With r2SCAN+rVV10, we obtain for Ag₂SnSe₂S in No. 36 a unit cell volume (Z = 4) of 625.9 Å³ and a volume per atom of 26.08 Å³.
Calculations on blossite (copper(II) pyrovanadate) with r2SCAN+U yield a unit cell volume (88 atoms) of 1129 Å³.
Calculations on α-cristobalite silicon dioxide in No. 92 with non-SCC DFTB (tight binding) yield a unit cell volume (12 atoms) of 162.2 Å³ and a volume per atom of 13.52 Å³.
Calculations on AcZn₂Ge₂ in No. 139 with r2SCAN+rVV10 yield a unit cell volume of 207.5 Å³, a number of formula units Z of 2 and a volume per atom of 20.75 Å³.